First-principles data

compound; symmetry; method; result
Ru5Si4Ta; P4/mmm; LDA; "unit cell volume 126.8 Å³; number of formula units Z 1"
ScSe2Y; Cm; r2SCAN; "volume of the conventional unit cell 178.3 Å³; number of formula units Z 2"
NiPZn; F-43m; r2SCAN; unit-cell volume (12 atoms) 161.2 Å³
UFeAl; P-62m; PET-OMat-S (machine-learned potential); "volume of the unit cell 147.4 Å³; number of formula units Z 3"